CsAu2As (P4/nmm, no. 129) was studied in r²SCAN, where its magnetic moment equals 0.00 μB per formula unit.
Within rev-vdW-DF2, V2Hf2S5Se3 (Pm, no. 6) (remark: another spin order may be lower) is found to have a magnetic moment of 2.09 μB per formula unit.
Within GGA-PBEsol, Ba3IrO6 (Fm-3m, no. 225) (remark: other calculations of this phase find no net moment) is found to have a magnetic moment of 2.71 μB per formula unit.
LaCo2Cu (R-3m, no. 166) was studied in r²SCAN, where its magnetic moment equals 0.00 μB per formula unit.
Within GGA-PBEsol, Rb16K7CuRh8Cl48 (Cm, no. 8) is found to have a magnetic moment of 0.00 μB per formula unit.
Within rev-vdW-DF2, VPtSe3Te (Cm) (remark: another spin order may be lower) is found to have a magnetic moment of 0.86 μB per formula unit.
NbZnGa2 (P4/mmm, no. 123) was studied in r2SCAN+rVV10, where its magnetic moment equals 0.00 μB per formula unit.
ScRe2C2 (R-3m, no. 166) was studied in r²SCAN, where its magnetic moment equals 0.00 μB per formula unit.
GdThN2 (I4_1/amd, no. 141) was studied in r²SCAN, where its magnetic moment equals 0.00 μB per formula unit.
VWS2Se2 (P-6m2) was studied in PBE+D3(BJ), where its magnetic moment equals 0.69 μB per formula unit.
SrRe2P2 (I4/mmm, no. 139) was studied in r²SCAN, where its magnetic moment equals 0.00 μB per formula unit.
Within GGA-PBE, ScFe4P2 (P4_2/mnm, no. 136) is found to have a magnetic moment of 3.74 μB per formula unit.
Within LDA, Fe4CoPdNi2 (I4mm, no. 107) (remark: another spin order may be lower) is found to have a magnetic moment of 13.47 μB per formula unit.
CrTa3N6 (P-1, no. 2) was studied in r²SCAN, where its magnetic moment equals 0.00 μB per formula unit.
Pb2Ta2O7 (Cmc2_1, no. 36) was studied in r2SCAN+rVV10, where its magnetic moment equals 0.00 μB per formula unit.
Ba4CuFe3O12 (Im-3m, no. 229) was studied in r2SCAN+U, where its magnetic moment equals 10.18 μB per formula unit.
Within r²SCAN, CoCu5Al4 (C2/m) (remark: another spin order may be lower) is found to have a magnetic moment of 1.63 μB per formula unit.
Within r²SCAN, ZnAuGaO3 (R3m, no. 160) is found to have a magnetic moment of 0.00 μB per formula unit.
CaIn2Se4 (Cccm, no. 66) was studied in HSE06+D3, where its magnetic moment equals 0.00 μB per formula unit.
Within r²SCAN, Zr3Ti2Mn3 (R3m) is found to have a magnetic moment of 1.8 μB per formula unit.
InCuFe2S4 (I-42m, no. 121) was studied in GGA-PBEsol, where its magnetic moment equals 0.00 μB per formula unit.
Within GGA-PBEsol, Ca3NiTiO6 (R-3c, no. 167) is found to have a magnetic moment of 2.00 μB per formula unit.
Dy6MoO12 (R-3, no. 148) was studied in HSE (remark: 4f moments left out), where its magnetic moment equals 0.00 μB per formula unit.
Ca2Pd3Ga (R-3m) was studied in r²SCAN, where its magnetic moment equals 0.00 μB per formula unit.